Calculated properties

Within r²SCAN+U, RhFeSr3O7 (space group I4mm, tetragonal) is found to have an average Bader volume of Sr of 16.0 Å³, an average Bader volume of Fe of 6.9 Å³, an average Bader volume of Rh of 10.0 Å³ and an average Bader volume of O of 12.7 Å³.
Within r²SCAN, NpPaK2O6 (space group Fm-3m, cubic) is found to have an average Bader volume of K of 18.5 Å³, an average Bader volume of Pa of 15.6 Å³, an average Bader volume of Np of 15.0 Å³ and an average Bader volume of O of 15.5 Å³.
Within r²SCAN, Sr2Rh4GeBi3 (space group P-4m2, tetragonal) is found to have an average Bader volume of Sr of 19.2 Å³, an average Bader volume of Rh of 22.8 Å³, an average Bader volume of Ge of 20.2 Å³ and an average Bader volume of Bi of 25.9 Å³.
Ti2CSe (space group R3m, rhombohedral) was studied in r²SCAN, where its average Bader volume of Ti equals 9.2 Å³, its average Bader volume of C equals 13.9 Å³ and its average Bader volume of Se equals 21.3 Å³.
Within r²SCAN, SnAl5Sr5 (space group P-6m2, hexagonal) is found to have an average Bader volume of Sr of 22.3 Å³, an average Bader volume of Al of 28.9 Å³ and an average Bader volume of Sn of 62.0 Å³.
Within r²SCAN, Pt2CaBa2 (space group P4/mbm, tetragonal) is found to have an average Bader volume of Ba of 27.3 Å³, an average Bader volume of Ca of 23.5 Å³ and an average Bader volume of Pt of 37.4 Å³.
ordered MgSnAs1.5P0.5 (space group C2, monoclinic) was studied in r²SCAN+rVV10, where its average Bader volume of Mg equals 7.1 Å³, its average Bader volume of Sn equals 24.2 Å³, its average Bader volume of As equals 38.2 Å³ and its average Bader volume of P equals 36.2 Å³.
Within r²SCAN+rVV10, cobalt(II) sulfide (space group P4/nmm, tetragonal) is found to have an average Bader volume of Co of 10.8 Å³ and an average Bader volume of S of 20.6 Å³.